Simulation summary

Compound	Space group	System	Method	Remark	Result
Ag$_{9}$ZnGa$_{2}$	P4/mmm, #123	-	r²SCAN	-	plasma frequency 7.35 eV; rms Fermi velocity 10.9 ×10⁵ m/s; resistivity times mean free path 10.4 ×10⁻¹⁶ Ω m²; lowest plasma frequency 6.93 eV; highest plasma frequency 7.55 eV; resistivity times mean free path along best axis 9.84 ×10⁻¹⁶ Ω m²
SrGaBrCl$_{2}$	P2$_{1}$/m, #11	-	r²SCAN+rVV10	-	electron mass (along a) 0.74 m_e; electron mass (along b) 0.75 m_e
VRu$_{2}$B	P2$_{1}$/c, #14	-	r²SCAN	-	energy of formation -0.40 eV/atom
Y3Mg3Pd2Ga	P-62m	-	r²SCAN	-	interband ε2 (3 eV) 10; interband ε2 (5 eV) 6.3
magnesium dicarbide	P4$_{2}$/mnm, #136	holes	r²SCAN + SOC	-	Seebeck coefficient at 300 K (doping 1e+18 per cm³) 682 μV/K; Seebeck coefficient at 300 K (doping 1e+19 per cm³) 485 μV/K; Seebeck coefficient at 300 K (doping 1e+20 per cm³) 293 μV/K; Seebeck coefficient at 300 K (doping 1e+21 per cm³) 141 μV/K
CaPtGa$_{2}$O$_{5}$	Pccn, #56	-	r²SCAN	-	net moment 0.00 μB/atom
TlRe$_{3}$Br$_{10}$	C2/m, #12	-	r²SCAN+rVV10	-	net moment 0.00 μB/atom
La2Co2Al	C2/c	-	r²SCAN	-	states at the Fermi level 0.69 per eV per atom
Ca$_{3}$LaSi$_{4}$	Pmm2, #25	-	r²SCAN	-	largest atomic moment 0.05 μB; magnetisation 0.02 T; size of the spin polarisation at Fermi level 3 %
SrAg$_{3}$Ga$_{2}$	P6/mmm, #191	Sn-on-Ga substitution (SnGa), substituted fraction x = 1/12	HSE	-	substitution energy 0.12 eV
CaMg$_{2}$Cu$_{4}$(100) surface	I4/mcm, #140	7.7 Å thick	EV93	-	work function 3.48 eV
AgMg(110)/AlN(10−10) (wurtzite structure) stack	-	-	r²SCAN+rVV10	this method failed its lab check	work of separation 1.77 J/m²; work of adhesion (at most twice the metal's surface energy) 1.77 J/m²; contact angle 51 degrees
SrMg$_{2}$InSi	I4mm, #107	-	r²SCAN	-	resistivity times mean free path along worst axis 60.1 ×10⁻¹⁶ Ω m²
Cs$_{2}$TiO(P$_{2}$O$_{7}$)	Pnma, #62	-	r²SCAN	-	energy of formation -2.67 eV/atom
C$_{6}$H$_{2}$B$_{2}$Cl$_{2}$Se$_{4}$	P-1, #2	(001) plane strained biaxially by -2%	DD-r²SCANH	-	calculated band gap 4.95 eV
monoclinic TiS$_{3}$(001)/tetragonal Cu$_{2}$CdSiTe$_{4}$(110) heterostructure	-	-	r²SCAN+rVV10 with HSE06 band edges	-	valence offset (film less substrate) -0.597 eV; conduction offset (film less substrate) -0.650 eV